Calculated properties

When Sc6Ru5Sb (Immm) is calculated with r²SCAN, the cell volume (Z = 2) is 412.6 Å³.